{"formula": "Cs5As2At", "sg": "I4/mcm", "xc": "r2SCAN+rVV10", "EFG tensor eigenvalue V_zz for As [×10²¹ V/m²]": 29.1, "electric field gradient asymmetry η at the arsenic nucleus": 0.07, "absolute value of the nuclear quadrupole coupling constant of arsenic [MHz]": 219, "frequency of the uppermost As NQR line [MHz]": 110, "EFG tensor eigenvalue V_zz for At [×10²¹ V/m²]": 4.67, "electric field gradient asymmetry η at the astatine nucleus": 0.00}
{"formula": "Mg4ZnSe5", "sg": "R3m", "xc": "r2SCAN meta-GGA", "Kurtz–Perry effective second-harmonic generation coefficient d_KP [pm/V]": 5.55, "maximum SHG coefficient d for parallel pump and harmonic polarizations [pm/V]": 8.11, "Miller δ [pm/V]": 0.115}
{"formula": "Be2ZnCdO4", "sg": "Pc", "xc": "HSE06 hybrid DFT", "theoretical band gap [eV]": 3.70}
{"formula": "Au2Ag2Cu3", "sg": "C2/m", "xc": "r2SCAN meta-GGA", "real part of the dielectric function at 633 nm": -11, "dielectric loss factor ε″ at 633 nm wavelength": 5.6}
{"formula": "Rb3HgNi2F9", "sg": "P-3m1", "xc": "r2SCAN+U", "hole effective mass in the ab plane [m_e]": 4.3, "hole effective mass along [001] [m_e]": 5.1}
{"formula": "InMg3Ni2Rh2", "sg": "Fmmm", "case": "under biaxial strain of +3% in the (100) plane", "xc": "HSE03", "theoretical band gap [eV]": 0.00}
{"formula": "CuCrHfS4", "sg": "P2", "xc": "r2SCAN meta-GGA", "electron effective mass at 16° from the c axis [m_e]": 1.0, "m_e*[010] [m_e]": 1.1, "m_e* (16° from a*) [m_e]": 1.9}
{"formula": "Ta2HfSc6NaC6F6", "sg": "C2/m", "xc": "r2SCAN meta-GGA", "magnetic moment per atom [μ_B/atom]": 0.00}
{"formula": "SnZrTiWS8", "sg": "P-1", "xc": "r2SCAN meta-GGA", "softest optical mode frequency at q = 0 (negative if unstable) [1/cm]": 31.29}
{"formula": "BiScO3", "sg": "R3m", "xc": "r2SCAN meta-GGA", "remark": "signs depend on the cell's orientation", "EO coefficient r33 [pm/V]": 7.17, "EO coefficient r51 [pm/V]": 4.59, "EO coefficient r13 [pm/V]": 3.87, "EO coefficient r22 [pm/V]": 1.15}
{"formula": "SnZrPd2", "sg": "Fm-3m", "xc": "r2SCAN meta-GGA", "Pd 4d PDOS per atom integrated over occupied states": 9.3, "Pd 4d-band center vs. E_F (occupied states) [eV]": -3.60, "Zr 4d PDOS per atom integrated over occupied states": 2.9, "Zr 4d-band center vs. E_F (occupied states) [eV]": -2.82, "Sn 5s PDOS per atom integrated over occupied states": 1.3, "Sn 5s-band center vs. E_F (occupied states) [eV]": -8.36}
{"formula": "TaCs2I6 (1 1 1) surface", "sg": "Fm-3m", "case": "13.1 Å thin film", "xc": "r2SCAN meta-GGA", "electron work function [eV]": 3.81}
{"formula": "chalcopyrite ZnSnP2", "sg": "I-42d", "case": "-0.8% uniaxial strain along [001]", "xc": "r2SCAN meta-GGA", "volume per atom [Å³ per atom]": 22.5}
{"formula": "BeLi6O4", "sg": "C2/c", "xc": "r2SCAN meta-GGA", "ρ_calc [g/cm3]": 2.21, "E_compound − E_competing phases [meV per atom]": 51, "cohesive energy of the solid [eV atom⁻¹]": 4.36}
{"formula": "FeSc5Se6", "sg": "P-31m", "xc": "PET-OMat-S (machine-learned potential)", "remark": "not the ground state", "C44 [GPa]": 54.76, "Voigt-Reuss-Hill Poisson ratio ν_VRH": 0.288, "longitudinal sound velocity v_l (polycrystalline) [km s⁻¹]": 4.892, "isotropic aggregate V_S [km s⁻¹]": 2.667, "Debye temperature Θ_D from the average sound velocity [K]": 323.7}
{"formula": "P21/c La2SiO5(010) on Fm-3m Rh(111)", "xc": "r2SCAN+rVV10", "remark": "this method missed its lab check", "high-frequency relative permittivity ε_∞ of the film normal to the interface": 3.66}
{"formula": "LaPt2Sb2", "sg": "P21/m", "xc": "r2SCAN meta-GGA", "theoretical band gap [eV]": 0.00}
{"formula": "SnSc3O2", "sg": "P63/mmc", "xc": "DFT-LDA", "density of electronic states g(E) within roughly 0.4 eV on either side of the Fermi level [states/eV per atom]": 0.485}
{"formula": "Rh2KAs2", "sg": "I4/mmm", "xc": "r2SCAN meta-GGA", "resistivity–mean free path product along the worst axis [×10⁻¹⁶ Ω m²]": 149}
{"formula": "Pca21 ZrO2(110) on R-3m CdCN2(01-12)", "xc": "r2SCAN+rVV10 with HSE06 band edges", "E_v(ZrO2) - E_v(CdCN2) [eV]": -1.47, "E_c(ZrO2) - E_c(CdCN2) [eV]": 0.43}
{"formula": "BaSiF", "sg": "R-3m", "xc": "r2SCAN meta-GGA", "mean Bader atomic volume of barium [Å^3]": 25.9, "mean Bader atomic volume of silicon [Å^3]": 27.0, "mean Bader atomic volume of fluorine [Å^3]": 15.9}
{"formula": "SnAgY2", "sg": "P4/mmm", "xc": "PET-OMAD-S (machine-learned potential)", "G_H [GPa]": 25.55, "Hill Young's modulus E_H [GPa]": 67.60, "C11 [GPa]": 92.49, "C12 [GPa]": 34.93, "C13 [GPa]": 58.80, "C33 [GPa]": 89.84}
{"formula": "InTi3O", "sg": "Cmcm", "xc": "r2SCAN meta-GGA", "ρ_calc [g/cm3]": 6.13, "E_compound − E_competing phases [meV per atom]": 26, "cohesive energy of the solid [eV atom⁻¹]": 5.13, "density of states at the Fermi level [per eV per atom]": 0.53}
{"formula": "WRb3S4", "sg": "I-43m", "xc": "MS-B86bl", "volume per atom [Å³ per atom]": 35.4}